DFT results

orthorhombic Sc2InN3 (Pmmm, no. 47) by MACE-MPA-0 (machine-learned potential) => cell volume V (12 atoms) 143.5 Å³
B2 NiGa (Pm-3m) by HSEsol => cell volume V 23.24 Å³, number of atoms in the cell 2